Calculated properties

crystal	space group	system	theory	result	observed
In3Cu3Se4Br4	P-4	-	r²SCAN+rVV10	hole mass in the heaviest direction 8.95 mₑ; holes' distance to the next band at their edge 0.00 eV; electrons' least distance to the next band, among the states near their edge 1.27 eV; holes' least distance to the next band, among the states near their edge 0.00 eV; mean electron mass within the layers 0.14 mₑ	-
Mo3Ta	Cmmm	-	PBE	volume 16.3 Å³/atom	-
T′-type La-326	-	double counting: fixed, kelvin: 600	PBEsol+DMFT at 600 K with a fixed double counting, paramagnetic	paramagnet's gap by DMFT 0.0 eV; mass enhancement by DMFT 3.1; electronic heat capacity coefficient γ by DMFT, per formula unit 64.3 mJ/(mol K²); paramagnet's largest lasting local moment along one axis by DMFT 0.9 μB; largest instantaneous local moment along one axis by DMFT 1.29 μB	-
TcRaI6	R-3m	-	r²SCAN with spin-orbit coupling, self-consistent	self-consistent anisotropy constant K in r2SCAN 0.89 MJ/m³; self-consistent anisotropy energy per magnetic atom in r2SCAN 1.770 meV	-
Sr3BN2I3	P2_1/m	temperature: 300	Boltzmann equation in PET-MAD, on a structure that the potential relaxed and DFT didn't	mean lattice thermal conductivity at 300 K by the Boltzmann equation in a learned potential 1.24 W/(m K); lattice thermal conductivity in its best direction at 300 K by the Boltzmann equation in a learned potential 2.53 W/(m K); lattice thermal conductivity in its worst direction at 300 K by the Boltzmann equation in a learned potential 0.55 W/(m K); ratio of the best direction's lattice thermal conductivity to the worst's at 300 K by the Boltzmann equation in a learned potential 4.59; mean lattice thermal conductivity with one isotope of each element at 300 K by the Boltzmann equation in a learned potential 1.24 W/(m K); mean width of the phonons, as a share of their frequency, at 300 K by the Boltzmann equation in a learned potential 2.1 %	-
zinc-blende InP	F-43m	+2% uniaxial strain along [111]	PBEsol	bulk modulus 64 GPa	unstrained InP (zincblende, F-43m): bulk modulus = 71.1 GPa (300 K, derived from measured elastic constants, ultrasonic wave velocity)
rhombohedral Sb	R-3m	-1.2% biaxial strain in the (0001) plane	PBEsol	lowest optical phonon at the zone centre (negative if imaginary) 97.33 cm⁻¹	-
C5H8O4Se2	P1	-	r²SCAN+D4	calculated band gap 2.81 eV	-